Simulation summary

| Compound | Symmetry | Case | Theory | Remark | Result |
|---|---|---|---|---|---|
| Cs$_{2}$NaInBr$_{4}$ | P2/m, #10 | - | r²SCAN | - | lowest q = 0 optical phonon frequency ν$_{opt}$ (minus sign if imaginary) 16.67 cm-1 |
| Ni$_{2}$AuAg | Fm$\bar{3}$m, #225 | on the lattice of Ni2AuSn | HSE06 | doubtful: the run may have ended in a false, metastable or unconverged electronic or spin state | lowest q = 0 optical phonon frequency ν$_{opt}$ (minus sign if imaginary) 153.9 cm-1 |
| ClF | P2$_{1}$/c, #14 | at 6 GPa | r2SCAN+D3(BJ) | - | lowest q = 0 optical phonon frequency ν$_{opt}$ (minus sign if imaginary) 95.04 cm-1 |
| ZrTa$_{2}$GaC$_{2}$ | P6$_{3}$mc, #186 | - | PBEsol | - | lowest q = 0 optical phonon frequency ν$_{opt}$ (minus sign if imaginary) 49.88 cm-1; phonon-limited basal-plane resistivity at room temperature 25.64 micro-ohm cm; ρ$_{ph}$(300 K) along c 37.66 micro-ohm cm; total EPC strength λ 0.338; mean free path l$_{e}$ of conduction electrons at room temperature 7.043 nm |
| ScHfAl$_{4}$ | F$\bar{4}$3m, #216 | - | r²SCAN | - | lowest q = 0 optical phonon frequency ν$_{opt}$ (minus sign if imaginary) 151.1 cm-1 |
| Zr2Pt2AlSb | I-42d | on the lattice of Zr2Ni2AlSb | PBEsol | - | lowest q = 0 optical phonon frequency ν$_{opt}$ (minus sign if imaginary) 112.1 cm-1 |
| KScC2O6 | R-3 | - | vdW-DF2 | - | lowest q = 0 optical phonon frequency ν$_{opt}$ (minus sign if imaginary) 115.0 cm-1 |
| ScInAl$_{2}$N$_{4}$ | P2/m, #10 | - | PBEsol | - | lowest q = 0 optical phonon frequency ν$_{opt}$ (minus sign if imaginary) 152.0 cm-1; direction-averaged optical dielectric constant 7.624; lattice thermal conductivity at room temperature, averaged over x, y and z 14.14 W/mK; mean phonon thermal conductivity κ$_{ph}$ at room temperature, excluding phonon-isotope scattering 14.15 W/mK; polarization-averaged long-wavelength refractive index 2.761 |
| CdGa$_{4}$Sb$_{4}$Te | R3m, #160 | - | PBEsol | - | lowest q = 0 optical phonon frequency ν$_{opt}$ (minus sign if imaginary) 26.85 cm-1 |
| Ga$_{4}$AlPSb$_{4}$ | R3m, #160 | - | r²SCAN | - | lowest q = 0 optical phonon frequency ν$_{opt}$ (minus sign if imaginary) 36.88 cm-1 |
| Mg$_{4}$SbPN$_{6}$ | Cm, #8 | - | r²SCAN | - | lowest q = 0 optical phonon frequency ν$_{opt}$ (minus sign if imaginary) 184.8 cm-1; direction-averaged optical dielectric constant 4.450; polarization-averaged long-wavelength refractive index 2.110 |
| Sr$_{2}$NiZnN | P4/mmm, #123 | - | HSE06 | - | lowest q = 0 optical phonon frequency ν$_{opt}$ (minus sign if imaginary) 58.95 cm-1 |